Computed values

GGA-PBEsol predicts that TaNb7N8 (space group Fmm2) has a unit cell volume of 681.2 Å³ and a number of formula units Z of 4.
GGA-PBEsol gives the indium telluride InTe (space group I4/mcm, no. 140) a unit cell volume (16 atoms) of 486.3 Å³.
r²SCAN predicts that the sodium zirconium nitride NaZr₂N₃ (space group P3̄m1, no. 164) has a unit cell volume (Z = 1) of 77.61 Å³ and a volume per atom of 12.93 Å³.
r²SCAN+rVV10 predicts that CsGeBr3 (space group Ama2) has a unit cell volume of 752.8 Å³ and a number of formula units Z of 4.